(001) CsPt3In5Ga surface (Pmmn) / r2SCAN+rVV10 / surface energy: 0.11 J/m2
(212) Li5GaS4 surface (P-42m) / r2SCAN / surface energy: 0.34 J/m2
(001) Ba3Nb2O7 surface (I4/mmm) / r2SCAN / surface energy: 0.51 J/m2
(111) NaTlBi2 surface (P4/mmm) / r2SCAN / surface energy: 0.23 J/m2
(110) schafarzikite-type ZnSb2O4 surface / r2SCAN+rVV10 / surface energy: 0.44 J/m2
(110) cubic LiI surface, 6.3 Å thick film / sX-LDA (remark: doubtful: it includes the strain energy of another functional's geometry) / surface energy: 0.31 J/m2
Bi3O5 (C2/m), (110) surface, ending in O over Bi / r2SCAN / surface energy: 0.52 J/m2
(0001) CaCuP surface (P63/mmc), terminated by a half layer of Ca, with CuP beneath / r2SCAN / surface energy: 1.23 J/m2
(310) Hf3Si surface (P42/n) / r2SCAN+rVV10 / surface energy: 2.40 J/m2
(001) Sc5SiSe5 surface (C2/m) / r2SCAN / surface energy: 0.72 J/m2
(110) Cu2HgSiSeS3 surface (Cm) / r2SCAN / surface energy: 0.42 J/m2
(110) ZnVP2O7 surface (P21/c), O-terminated, with O and ZnVO5 beneath / r2SCAN+U / surface energy: 0.82 J/m2
LiGdAg3Ir3(SO4)8 (C2), (100) surface / r2SCAN (remark: perhaps lowered by a distortion) / surface energy: 0.54 J/m2
Ba9Ca3La4Fe8O30 (P1), (10-1) surface / r2SCAN+U (remark: may be polar) / surface energy: 1.01 J/m2
(110) CoNiZn2 surface (Fm-3m), 4.0 Å thick film / PET-OMat-S (machine-learned potential) / surface energy: 1.47 J/m2
(001) Ir2O2F3 surface (C2/c), 8.1 Å thick film / r2SCAN / surface energy: 1.63 J/m2
(10-1) TlEr3Te2 surface (C2/m) / r2SCAN+rVV10 / surface energy: 0.77 J/m2
(30-1) Ni5B2 surface (C2/c), NM calculation / PBEsol / surface energy: 2.82 J/m2
CuGa2S4 (P-42m), (001) surface, ending in half a plane of Cu over 2 S / r2SCAN / surface energy: 0.38 J/m2
(311) gamma-Ge3N4 surface (Fd-3m) / r2SCAN (remark: may be polar) / surface energy: 2.21 J/m2
Sb4As2Se3 (C2/m), (101) surface, ending in Sb4As2Se3 over Sb4As2Se3 / r2SCAN+rVV10 / surface energy: 0.32 J/m2
(010) Sc2SiS surface (Cmcm) / r2SCAN / surface energy: 0.55 J/m2
(100) Mn2FeAl surface (Imm2) / r2SCAN / surface energy: 1.85 J/m2
V4W5 (I4/mmm), (110) surface, 13.0 Å film / LDA (remark: doubtful: it includes the strain energy of another functional's geometry) / surface energy: 3.37 J/m2
(001) LiDyP4O12 surface (C2/c), O-terminated, with 2 O beneath / r2SCAN / surface energy: 0.78 J/m2
Co14Pd (P42/mnm), (101) surface / r2SCAN / surface energy: 2.18 J/m2
MnFe2Ge2 (Pmma), (210) surface / r2SCAN / surface energy: 1.53 J/m2
(114) D023-ZrGa3 surface (I4/mmm) / r2SCAN / surface energy: 1.15 J/m2
(310) Ca3Ni4Si4 surface (I-43m), NM calculation / r2SCAN / surface energy: 1.36 J/m2
W3As4Se12 (P31m), (10-10) surface / r2SCAN+rVV10 / surface energy: 1.06 J/m2
(221) Fe13Ge3 surface (Pm-3m) / r2SCAN / surface energy: 2.11 J/m2
(10-11) hexagonal TaSi2 surface / r2SCAN / surface energy: 1.99 J/m2